At the EAM (force field) level, Ta4WMo3 [C2/m] shows a unit-cell volume of 535.6 Å³, a number of formula units Z of 4 and a volume per atom of 16.74 Å³.
According to r2SCAN, CaIn2Sn2 [Cmmm] has a cell volume V of 527.4 Å³ and a number of atoms in the cell of 20.
According to r2SCAN, V2F5 [C2/c] has a cell volume of 347.5 Å³ and a number of atoms in the cell of 28.
At the HSE06 level, Ca2PtCuAl4 [Amm2] shows a volume of the conventional unit cell of 313.8 Å³ and a number of formula units Z of 2.